Computed values

ScNiRuP2 in I-4m2
functional: r2SCAN
E_hull: 90 meV per atom
cohesive energy: 5.30 eV/atom
density of states at the Fermi level: 0.59 per eV per atom
Sommerfeld parameter γ from the bare DOS at EF: 6.90 mJ/(mol K²)
density: 6.45 g/cm3

Pt3Sn2Ge2 in C2/m
functional: r2SCAN
E_hull: 63 meV per atom
cohesive energy: 4.90 eV/atom
density of states at the Fermi level: 0.33 per eV per atom
Sommerfeld parameter γ from the bare DOS at EF: 5.53 mJ/(mol K²)
density: 11.5 g/cm3
formation energy E_f calculated with spin–orbit coupling (SOC): -0.405 eV/atom

Sc2RhAu in P4/mmm
functional: r2SCAN
E_hull: 63 meV per atom
cohesive energy: 5.13 eV/atom
density of states at the Fermi level: 0.57 per eV per atom
Sommerfeld parameter γ from the bare DOS at EF: 5.40 mJ/(mol K²)
density: 8.99 g/cm3
formation energy E_f calculated with spin–orbit coupling (SOC): -0.924 eV/atom

EuGaAl3 in I4mm
functional: r2SCAN
E_hull: 0.0 meV per atom
cohesive energy: 3.57 eV/atom
density of states at the Fermi level: 0.31 per eV per atom
Sommerfeld parameter γ from the bare DOS at EF: 3.65 mJ/(mol K²)
density: 4.92 g/cm3

Sc2NbGe2 in P4/mbm
functional: r2SCAN
E_hull: 99 meV per atom
cohesive energy: 5.18 eV/atom
density of states at the Fermi level: 0.34 per eV per atom
Sommerfeld parameter γ from the bare DOS at EF: 4.00 mJ/(mol K²)
density: 5.79 g/cm3

Mg2PtGa8 in P4/mmm
functional: r2SCAN
E_hull: 97 meV per atom
cohesive energy: 3.07 eV/atom
density of states at the Fermi level: 0.34 per eV per atom
Sommerfeld parameter γ from the bare DOS at EF: 8.8 mJ/(mol K²)
density: 6.84 g/cm3
formation energy E_f calculated with spin–orbit coupling (SOC): -0.175 eV/atom

Sr3Pt2Ga9 in Immm
functional: r2SCAN
E_hull: 91 meV per atom
cohesive energy: 3.62 eV/atom
density of states at the Fermi level: 0.34 per eV per atom
Sommerfeld parameter γ from the bare DOS at EF: 11.1 mJ/(mol K²)
density: 7.46 g/cm3
formation energy E_f calculated with spin–orbit coupling (SOC): -0.594 eV/atom

Mg2AuGe in P4/mmm
functional: r2SCAN
E_hull: 125 meV per atom
cohesive energy: 2.99 eV/atom
density of states at the Fermi level: 0.31 per eV per atom
Sommerfeld parameter γ from the bare DOS at EF: 2.96 mJ/(mol K²)
density: 7.38 g/cm3
formation energy E_f calculated with spin–orbit coupling (SOC): -0.317 eV/atom

ScMn4Ge6 in I-42m
functional: r2SCAN
E_hull: 219 meV per atom
cohesive energy: 3.72 eV/atom
density of states at the Fermi level: 0.27 per eV per atom
Sommerfeld parameter γ from the bare DOS at EF: 7.2 mJ/(mol K²)
density: 6.55 g/cm3

Nb14WIr in Cmmm
functional: r2SCAN
E_hull: 13 meV per atom
cohesive energy: 6.69 eV/atom
density of states at the Fermi level: 0.96 per eV per atom
Sommerfeld parameter γ from the bare DOS at EF: 36.2 mJ/(mol K²)
density: 9.93 g/cm3
formation energy E_f calculated with spin–orbit coupling (SOC): -0.119 eV/atom

TaRuPtCu in F-43m
functional: r2SCAN
E_hull: 72 meV per atom
cohesive energy: 6.35 eV/atom
density of states at the Fermi level: 0.13 per eV per atom
Sommerfeld parameter γ from the bare DOS at EF: 1.20 mJ/(mol K²)
density: 15.42 g/cm3
formation energy E_f calculated with spin–orbit coupling (SOC): -0.391 eV/atom

Zr2AgZn in P4/mmm
functional: r2SCAN
E_hull: 83 meV per atom
cohesive energy: 4.07 eV/atom
density of states at the Fermi level: 0.81 per eV per atom
Sommerfeld parameter γ from the bare DOS at EF: 7.60 mJ/(mol K²)
density: 7.75 g/cm3

CoPtTe4 in P2/m
functional: r2SCAN+rVV10
E_hull: 7 meV per atom
cohesive energy: 3.83 eV/atom
density of states at the Fermi level: 0.27 per eV per atom
Sommerfeld parameter γ from the bare DOS at EF: 3.90 mJ/(mol K²)
density: 8.91 g/cm3
formation energy E_f calculated with spin–orbit coupling (SOC): -0.297 eV/atom

Ta4Nb7 in P-1
functional: r2SCAN
E_hull: 4 meV per atom
cohesive energy: 6.99 eV/atom
density of states at the Fermi level: 1.33 per eV per atom
Sommerfeld parameter γ from the bare DOS at EF: 34.5 mJ/(mol K²)
density: 11.5 g/cm3
formation energy E_f calculated with spin–orbit coupling (SOC): -0.003 eV/atom

Ca2AgSn in Fm-3m
functional: r2SCAN
E_hull: 25 meV per atom
cohesive energy: 3.14 eV/atom
density of states at the Fermi level: 0.50 per eV per atom
Sommerfeld parameter γ from the bare DOS at EF: 4.68 mJ/(mol K²)
density: 4.81 g/cm3
formation energy E_f calculated with spin–orbit coupling (SOC): -0.571 eV/atom

Sc2NiPt9 in P4/mmm
functional: r2SCAN
E_hull: 19 meV per atom
cohesive energy: 6.08 eV/atom
density of states at the Fermi level: 0.85 per eV per atom
Sommerfeld parameter γ from the bare DOS at EF: 24.0 mJ/(mol K²)
density: 17.21 g/cm3
formation energy E_f calculated with spin–orbit coupling (SOC): -0.734 eV/atom

Ag4ZnGa5 in C2/m
functional: r2SCAN
E_hull: 94 meV per atom
cohesive energy: 2.64 eV/atom
density of states at the Fermi level: 0.28 per eV per atom
Sommerfeld parameter γ from the bare DOS at EF: 6.6 mJ/(mol K²)
density: 7.95 g/cm3

Y2Cu3AuGe4 in P-4m2
functional: r2SCAN
E_hull: 60 meV per atom
cohesive energy: 4.38 eV/atom
density of states at the Fermi level: 0.36 per eV per atom
Sommerfeld parameter γ from the bare DOS at EF: 8.5 mJ/(mol K²)
density: 8.12 g/cm3
formation energy E_f calculated with spin–orbit coupling (SOC): -0.505 eV/atom

ErOsB4 in Pbam
functional: r2SCAN
remark: 4f levels left out
E_hull: 0.0 meV per atom
density of states at the Fermi level: 0.13 per eV per atom
Sommerfeld parameter γ from the bare DOS at EF: 1.92 mJ/(mol K²)
density: 11.05 g/cm3
formation energy E_f calculated with spin–orbit coupling (SOC): -0.658 eV/atom

Co2IrAl3 in P4/mmm
functional: r2SCAN
E_hull: 17 meV per atom
cohesive energy: 5.27 eV/atom
density of states at the Fermi level: 0.21 per eV per atom
Sommerfeld parameter γ from the bare DOS at EF: 3.00 mJ/(mol K²)
density: 8.94 g/cm3
formation energy E_f calculated with spin–orbit coupling (SOC): -0.698 eV/atom

ZrTi2Ni3PdAs4 in Pm
functional: r2SCAN
E_hull: 26 meV per atom
cohesive energy: 4.84 eV/atom
density of states at the Fermi level: 0.18 per eV per atom
Sommerfeld parameter γ from the bare DOS at EF: 4.6 mJ/(mol K²)
density: 7.46 g/cm3

CrFeRh in P-6m2
functional: r2SCAN
E_hull: 139 meV per atom
cohesive energy: 4.55 eV/atom
density of states at the Fermi level: 0.43 per eV per atom
Sommerfeld parameter γ from the bare DOS at EF: 3.06 mJ/(mol K²)
density: 8.95 g/cm3

YMgSi in P-62m
functional: r2SCAN
E_hull: 93 meV per atom
cohesive energy: 4.06 eV/atom
density of states at the Fermi level: 0.39 per eV per atom
Sommerfeld parameter γ from the bare DOS at EF: 2.76 mJ/(mol K²)
density: 3.62 g/cm3

ScRh6As4 in P-6m2
functional: r2SCAN
E_hull: 28 meV per atom
cohesive energy: 5.07 eV/atom
density of states at the Fermi level: 0.50 per eV per atom
Sommerfeld parameter γ from the bare DOS at EF: 12.9 mJ/(mol K²)
density: 9.54 g/cm3

Y6C2OSe3 in C2/m
functional: r2SCAN
E_hull: 54 meV per atom
cohesive energy: 5.98 eV/atom
density of states at the Fermi level: 0.33 per eV per atom
Sommerfeld parameter γ from the bare DOS at EF: 9.2 mJ/(mol K²)
density: 5.71 g/cm3

Fe2NiCuN in P4/mmm
functional: r2SCAN
E_hull: 76 meV per atom
cohesive energy: 4.56 eV/atom
density of states at the Fermi level: 0.63 per eV per atom
Sommerfeld parameter γ from the bare DOS at EF: 7.45 mJ/(mol K²)
density: 7.69 g/cm3

Ca8MgGa2 in Immm
functional: r2SCAN
E_hull: 86 meV per atom
cohesive energy: 2.35 eV/atom
density of states at the Fermi level: 0.49 per eV per atom
Sommerfeld parameter γ from the bare DOS at EF: 12.6 mJ/(mol K²)
density: 2.26 g/cm3

Y4IrPd2 in R-3m
functional: r2SCAN
E_hull: 77 meV per atom
cohesive energy: 5.32 eV/atom
density of states at the Fermi level: 0.40 per eV per atom
Sommerfeld parameter γ from the bare DOS at EF: 6.58 mJ/(mol K²)
density: 7.64 g/cm3
formation energy E_f calculated with spin–orbit coupling (SOC): -0.770 eV/atom

ordered Zr0.5Ti0.5Al in P4/mmm
functional: r2SCAN
E_hull: 58 meV per atom
cohesive energy: 4.83 eV/atom
density of states at the Fermi level: 0.78 per eV per atom
Sommerfeld parameter γ from the bare DOS at EF: 3.68 mJ/(mol K²)
density: 4.54 g/cm3

AgAl5 in P-3m1
functional: r2SCAN
E_hull: 15 meV per atom
cohesive energy: 3.47 eV/atom
density of states at the Fermi level: 0.36 per eV per atom
Sommerfeld parameter γ from the bare DOS at EF: 5.16 mJ/(mol K²)
density: 4.16 g/cm3

Sc6AsP3 in P21/m
functional: r2SCAN
E_hull: 84 meV per atom
cohesive energy: 5.04 eV/atom
density of states at the Fermi level: 0.60 per eV per atom
Sommerfeld parameter γ from the bare DOS at EF: 14.2 mJ/(mol K²)
density: 3.62 g/cm3

TaCoZn in Cmcm
functional: r2SCAN
E_hull: 72 meV per atom
cohesive energy: 4.84 eV/atom
density of states at the Fermi level: 0.58 per eV per atom
Sommerfeld parameter γ from the bare DOS at EF: 4.08 mJ/(mol K²)
density: 12.35 g/cm3
formation energy E_f calculated with spin–orbit coupling (SOC): -0.127 eV/atom